Crystal, Space group, System, Theory, Static relative permittivity supplied to AMSET, Effective polar optical phonon energy [meV]
tetragonal CuZn2AlS4, I-42m, "temperature: 300, carriers: electrons, doping: 19", phonons at Γ and the response to a field (r²SCAN+rVV10), 8.2, 43
chalcopyrite CdSiAs2, -, -, phonons at Γ and the response to a field (r²SCAN), 13.9, 26
tetragonal BaZrN2, P4/nmm, -, phonons at Γ and the response to a field (r²SCAN), 30.0, 44
cubic ordered Mg0.25Cd0.75Se, P-43m, "temperature: 600, bands: hse06, carriers: holes, doping: 19", phonons at Γ and the response to a field (r²SCAN+rVV10), 8.8, 26
tetragonal Cu2MgSnS4, I-42m, -, phonons at Γ and the response to a field (r²SCAN+rVV10), 9.9, 38
orthorhombic Th2Se5, Pbcn, "temperature: 600, carriers: holes, doping: 19", phonons at Γ and the response to a field (r²SCAN+rVV10), 54.4, 21
orthorhombic HgCd2Se2S, Cmc21, -, phonons at Γ and the response to a field (r²SCAN+rVV10), 12.4, 22